Formula, Space group, Functional, Result
LaNi2As2, I4/mmm, DFT-r2SCAN, energy of formation -0.9 eV/atom
tetragonal InCu5Te, "P4/mmm, no. 123", DFT-PBEsol, volume 15 Å³/atom
orthorhombic Fe5Mn3, "Pmm2, no. 25", DFT-r2SCAN, density 7.27 g/cm³; energy above competing phases 143 meV/atom; cohesive energy 3.98 eV/atom; states at Fermi level 0.65 per eV per atom
orthorhombic Tl3I2Br, "Immm, no. 71", r2SCAN+rVV10, mean Bader basin volume (Tl) 33.5 Å³; mean Bader basin volume (I) 49.6 Å³; mean Bader basin volume (Br) 40.0 Å³